DFT results

- InSb subjected to a strain of −1.5%: GGA-PBEsol ΔE vs. binaries 0.0 meV per atom